First-principles data

## Fe2KS3 in Cmcm, no. 63
r²SCAN results
total spin moment: 0.00 μB/formula unit

## trirutile Ta2ZnO6
r²SCAN results
total magnetic moment per formula unit: 0.00 μB

## RuIn20Bi11Se48 in P1, no. 1
r2SCAN+rVV10 results
total magnetic moment: 0.00 μB per formula unit

## C4H12CuN10O8 in P21/c
r2SCAN+rVV10 results
net magnetic moment: 1.00 μB per formula unit

## FeScSrBaO6 in F-43m, no. 216
WC results
remark: another spin order may be lower
total magnetic moment: 3.0 μB/formula unit

## Mn3(SCN)2S2 in C2/m
r2SCAN+rVV10 results
remark: the magnetic order is undecided
magnetic moment: 0.00 μB per formula unit

## KBrF6 in R-3, no. 148
PBE0 results
net magnetic moment: 0.00 μB/formula unit

## ScAsO4 in Cmcm, no. 63
r²SCAN results
net magnetic moment: 0.00 μB per formula unit

## YRuVO6 in P-1
r²SCAN results
total spin moment: 0.08 μB/formula unit

## Ir2NiPt2 in R-3m
optB88-vdW results
total magnetic moment: 0.43 μB per formula unit

## Al2MnB6 in R-3m, no. 166
GGA-PBE results
remark: other calculations of this phase find no net moment
total magnetic moment: 0.97 μB per formula unit

## Sc2MnCuSi4 in Amm2
GGA-PBEsol results
remark: another spin order may be lower
magnetic moment: 1.54 μB/formula unit

## AlBr3 in P21/c
r²SCAN results
total magnetic moment: 0.00 μB per formula unit

## VCrO3 in R3c, no. 161
r2SCAN+U results
remark: the magnetic order is undecided
magnetic moment: 0.00 μB/formula unit

## ZnIr6V2Nb4 in R-3m, no. 166
GGA-PBE results
magnetic moment: 0.00 μB/formula unit

## Ru2Mg3 in P4132, no. 213
r²SCAN results
total spin moment per formula unit: 0.00 μB